Calculated properties

We ran r2SCAN on hexagonal WO3 (space group P63/mcm, No. 193) and found that its effective mass of conduction electrons within the a–b plane is 0.74 m0 and its electron effective mass along c is 0.21 m0. In experiments on WO3 (P21/c), the electron mass is 0.9 m_e (298 K, approximate value). When triclinic C10H14N2O3 (space group P-1, No. 2) is calculated with r2SCAN+rVV10, the conduction-band effective mass at 5° from the a axis is 5.9 m0 and the me* at 14° from the (010) plane normal is 30 m0. We ran r2SCAN+U on triclinic Ti2MgSi4O12 (space group P1, No. 1) and found that its b-axis electron effective mass is 12 m0. When monoclinic Ba2OsO6H (space group Cm, No. 8) is calculated with r2SCAN, the b-axis electron effective mass is 2.4 m0, the me* (2° from [001]) is 2.7 m0 and the electron effective mass at 2° from the normal to the bc plane is 3.5 m0. When orthorhombic Cd2CaSrO4 (space group Cmmm, No. 65) is calculated with r2SCAN, the b-axis electron effective mass is 0.19 m0, the me*[100] is 0.20 m0 and the electron effective mass along c is 0.20 m0. When orthorhombic LiSH (space group Pmc21, No. 26) is calculated with r2SCAN, the electron effective mass along c is 0.38 m0, the b-axis electron effective mass is 0.62 m0 and the me*[100] is 0.86 m0. We ran r2SCAN on tetragonal Ru2K4OF10 (space group I4/mmm, No. 139) and found that its electron effective mass along c is 32 m0. When orthorhombic Zr2AtCl5 (space group Amm2, No. 38) is calculated with r2SCAN+rVV10, the electron effective mass along c is 1.4 m0, the b-axis electron effective mass is 2.2 m0 and the me*[100] is 4.0 m0. When orthorhombic Ta2NiO6 (space group Pbcn, No. 60) is calculated with r2SCAN+U, the me*[100] is 1.8 m0, the electron effective mass along c is 3.9 m0 and the b-axis electron effective mass is 5.4 m0. When CsZn2AsH2 (space group Cmcm) is calculated with r2SCAN, the electron effective mass along c is 0.20 m0, the me*[100] is 2.2 m0 and the b-axis electron effective mass is 17 m0. We ran r2SCAN on orthorhombic CsEuB3H12 (space group P21212, No. 18) and found that its electron effective mass along c is 0.47 m0, its me*[100] is 1.0 m0 and its b-axis electron effective mass is 1.9 m0. We ran r2SCAN+U on Tutton's salt Rb2Ni(SO4)2·6H2O and found that its b-axis electron effective mass is 33 m0.